Computed values

compound	symmetry	case	theory	result
ordered Hf0.75Zr0.25C	Pm-3m	-	MS-PBEl	V/N 12.6 A^3/atom
1L-bismuth telluride/1L-tungsten diselenide	-	-	HSE06 with r2SCAN's spin-orbit shift	calculated band gap of WSe2 1.72 eV
ordered MgTe0.25Se0.5S0.25	P-4m2	-	DD-r2SCANH with spin-orbit coupling	calculated band gap 3.68 eV
Ti2NbBi	P4/mmm	-	RPA@r2SCAN	E_form -0.20 eV per atom
Fm-3m Au(110) on Cmm2 V2MoO8(010)	-	-	r2SCAN+rVV10	minimum distance across the interface d_min 2.22 Å; interface dipole -1.05 eV
hexagonal Sb2Te	P-3m1	-1.6% [1-100] uniaxial strain	rVV10	lowest zone-center optical phonon frequency (negative if imaginary) 25.25 cm⁻¹
Sr2Pt3Au4	Fmmm	-	r2SCAN	unscreened free-electron (Drude) plasma energy 3.88 eV; lowest bare plasma energy over all polarisations 3.75 eV; −Re(ε)/Im(ε) at a wavelength of 633 nm 0.10; opaque-surface solar absorptance α_sol 43 %; luminous transmittance of a 10 nm thick film 24 %; spectral width of the indefinite-permittivity range 0.00 eV
hexagonal Nb4AlC3(0001)/tetragonal copper gallium telluride (103)	-	-	r2SCAN+rVV10	minimum distance across the interface d_min 2.65 Å; interface dipole -0.10 eV